Compound; Symmetry; Theory; Result
Ga2 Hf1 Sc1; Amm2; r²SCAN; D(E_F) with spin-orbit interaction 0.61 per eV per atom
Ac4 Ag1 O7; C2/m; r²SCAN; D(E_F) with spin-orbit interaction 0.05 per eV per atom
Ag1 Au1 Ga1 Mg1; F-43m; r²SCAN; D(E_F) with spin-orbit interaction 0.21 per eV per atom
MnAu4Zn3; P4/mmm; r²SCAN; D(E_F) with spin-orbit interaction 0.29 per eV per atom
Au1 Cu1 Rh1 Zn1; Pmmm; r²SCAN; D(E_F) with spin-orbit interaction 0.55 per eV per atom
Bi5 Ca2 Sr4; Ibam; r2SCAN+rVV10; D(E_F) with spin-orbit interaction 0.28 per eV per atom
Cr1 Ir6 Mn1; P4/mmm; r²SCAN; "D(E_F) with spin-orbit interaction 0.76 per eV per atom; E_coh (SOC) 5.88 eV/atom"
As1 Ca1 Pt3; P4/nmm; r²SCAN; D(E_F) with spin-orbit interaction 0.55 per eV per atom
Fe2 Pt2 Rh3; Cmmm; r²SCAN; "D(E_F) with spin-orbit interaction 0.94 per eV per atom; E_coh (SOC) 5.15 eV/atom"
HfZrNb2Ge2; I4mm; r²SCAN; D(E_F) with spin-orbit interaction 0.45 per eV per atom
Co1 Hf3; Imm2; r²SCAN; "D(E_F) with spin-orbit interaction 0.81 per eV per atom; E_coh (SOC) 5.77 eV/atom"
Au1 Pd1 Zn2; P4/mmm; r²SCAN; D(E_F) with spin-orbit interaction 0.29 per eV per atom
La4Pt2Au; I41/amd; r²SCAN; D(E_F) with spin-orbit interaction 1.00 per eV per atom
Cu1 Hf2 Zn1; Fm-3m; r²SCAN; "D(E_F) with spin-orbit interaction 0.71 per eV per atom; E_coh (SOC) 4.50 eV/atom"
Ag3Te2Se; Immm; r²SCAN; D(E_F) with spin-orbit interaction 0.54 per eV per atom
Ca2Cu3ZnSn4; P-4m2; r²SCAN; D(E_F) with spin-orbit interaction 0.32 per eV per atom
Au1 Ge1 N2 V4; P-6m2; r²SCAN; D(E_F) with spin-orbit interaction 0.47 per eV per atom
Ag1 Bi2 O6 Pt1; R3; r²SCAN; D(E_F) with spin-orbit interaction 0.47 per eV per atom
Au6 Ga1 Sn1; R-3; r²SCAN; D(E_F) with spin-orbit interaction 0.22 per eV per atom
In1 Ir1 Mg3; P2_1/m; r²SCAN; D(E_F) with spin-orbit interaction 0.39 per eV per atom
Ag3Sb; Pmmn; r²SCAN; D(E_F) with spin-orbit interaction 0.20 per eV per atom
Ag1 Au1 Pd1; C2; r²SCAN; D(E_F) with spin-orbit interaction 0.31 per eV per atom
B1 Ir2 Sr1 Zn2; P4/mmm; r²SCAN; D(E_F) with spin-orbit interaction 0.37 per eV per atom
Al1 Pd4 Pt4; I4/mmm; r²SCAN; D(E_F) with spin-orbit interaction 1.13 per eV per atom